DFT results

SrCa$_{2}$Ni$_{9}$ in R$\bar{3}$m by PBEsol+DMFT => electronic specific-heat coefficient γ 70.85 mJ/(mol K²)
NbSnS$_{4}$ in P2/m by PBEsol+DMFT => electronic specific-heat coefficient γ 9.012 mJ/(mol K²)
NbVGa in Imma by DFT-r2SCAN => energy above the ground-state hull 73 meV per atom, cohesive energy (E$_{coh}$) 4.95 eV/atom, D(E$_{F}$) 0.63 per eV per atom, unenhanced Sommerfeld coefficient γ 4.44 mJ/(mol K²), density 7.72 g cm⁻³
Rb$_{3}$Tl$_{2}$NpSe$_{6}$ in C2/m by r²SCAN+rVV10 => energy above the ground-state hull 79 meV per atom, cohesive energy (E$_{coh}$) 3.42 eV/atom, D(E$_{F}$) 0.42 per eV per atom, unenhanced Sommerfeld coefficient γ 11.9 mJ/(mol K²), density 6.14 g cm⁻³, DFT+SOC formation energy -1.048 eV/atom
Ti2Al in Pnma by DFT-r2SCAN => energy above the ground-state hull 9 meV per atom, cohesive energy (E$_{coh}$) 4.66 eV/atom, D(E$_{F}$) 0.53 per eV per atom, unenhanced Sommerfeld coefficient γ 3.72 mJ/(mol K²), density 4.08 g cm⁻³
MnCoGa2 in P4/mmm by DFT-r2SCAN => energy above the ground-state hull 41 meV per atom, cohesive energy (E$_{coh}$) 3.60 eV/atom, D(E$_{F}$) 0.29 per eV per atom, unenhanced Sommerfeld coefficient γ 2.76 mJ/(mol K²), density 8.05 g cm⁻³
BaFe$_{2}$C$_{2}$ in I4/mmm by PBEsol+DMFT => electronic specific-heat coefficient γ 8.815 mJ/(mol K²)
amorphous Fe57B20Nb13Co10 by DFT-r2SCAN (remark: a learned potential made the glass) => vibrational entropy at 300 K 3.12 k_B per atom, ZPVE 47.4 meV per atom
CaRhO in P4$_{2}$/mmc by PBEsol+DMFT => electronic specific-heat coefficient γ 12.498 mJ/(mol K²)
AgNiP in F$\bar{4}$3m, cell parameters taken from CuNiP by PBEsol+DMFT => electronic specific-heat coefficient γ 4.179 mJ/(mol K²)
SrYMg2 in P4/mmm by DFT-r2SCAN => energy above the ground-state hull 35 meV per atom, cohesive energy (E$_{coh}$) 2.40 eV/atom, D(E$_{F}$) 0.85 per eV per atom, unenhanced Sommerfeld coefficient γ 8.00 mJ/(mol K²), density 2.93 g cm⁻³
AgSb$_{2}$As in P4mm by DFT-r2SCAN => energy above the ground-state hull 129 meV per atom, cohesive energy (E$_{coh}$) 2.58 eV/atom, D(E$_{F}$) 0.35 per eV per atom, unenhanced Sommerfeld coefficient γ 3.36 mJ/(mol K²), density 7.28 g cm⁻³, DFT+SOC formation energy 0.127 eV/atom
Y$_{2}$Mo$_{4}$Al$_{3}$C$_{3}$ i-MAX phase by DFT-r2SCAN => energy above the ground-state hull 0.0 meV per atom, cohesive energy (E$_{coh}$) 5.81 eV/atom, D(E$_{F}$) 0.57 per eV per atom, unenhanced Sommerfeld coefficient γ 16.1 mJ/(mol K²), density 6.24 g cm⁻³
Ba$_{3}$PuTe$_{4}$ in Cmmm by r²SCAN+rVV10 => energy above the ground-state hull 46 meV per atom, cohesive energy (E$_{coh}$) 4.45 eV/atom, D(E$_{F}$) 0.43 per eV per atom, unenhanced Sommerfeld coefficient γ 8.08 mJ/(mol K²), density 6.03 g cm⁻³, DFT+SOC formation energy -1.865 eV/atom
a-Si$_{0.38}$Ca$_{0.35}$B$_{0.27}$O$_{x}$N$_{y}$ (N/(N+O) = 0.19) by r²SCAN+rVV10 (remark: a learned potential made the glass) => vibrational entropy at 300 K 1.86 k_B per atom, ZPVE 98.4 meV per atom
Nb$_{5}$VW$_{4}$ in P4/mmm by DFT-r2SCAN => energy above the ground-state hull 46 meV per atom, cohesive energy (E$_{coh}$) 6.88 eV/atom, D(E$_{F}$) 0.79 per eV per atom, unenhanced Sommerfeld coefficient γ 18.5 mJ/(mol K²), density 12.42 g cm⁻³, DFT+SOC formation energy -0.004 eV/atom